First-principles data

WIr5Ga4 (P4/mmm) by r2SCAN => first-neighbor distance r(Ir–Ga) 2.60 Å, first-neighbor distance r(W–Ir) 2.75 Å
alpha-NaFeO2-type KErSe2 by r2SCAN+rVV10 => first-neighbor distance r(Er–Se) 2.85 Å, first-neighbor distance r(K–Se) 3.26 Å
PrAuBi2 (P4/nmm) by r2SCAN+rVV10 => first-neighbor distance r(Au–Bi) 2.96 Å, smallest bismuth–bismuth separation d_min 3.28 Å, first-neighbor distance r(Pr–Bi) 3.32 Å
Pd4Zn (R-3m) by r2SCAN => first-neighbor distance r(Pd–Zn) 2.58 Å, smallest palladium–palladium separation d_min 2.78 Å
In2Ga2Sn (C2/m) by r2SCAN => smallest gallium–gallium separation d_min 2.61 Å, first-neighbor distance r(Ga–Sn) 2.77 Å, first-neighbor distance r(In–Ga) 2.80 Å
Ag3Zn2 (C2/m) by r2SCAN => smallest zinc–zinc separation d_min 2.70 Å, first-neighbor distance r(Ag–Zn) 2.71 Å
Ba6Y2Ti4O17 (P63/mmc) by r2SCAN => first-neighbor distance r(Ti–O) 1.76 Å, first-neighbor distance r(Y–O) 2.21 Å, first-neighbor distance r(Ba–O) 2.52 Å
VOF3 (P212121) by r2SCAN+rVV10 => first-neighbor distance r(V–O) 1.60 Å, first-neighbor distance r(V–F) 1.71 Å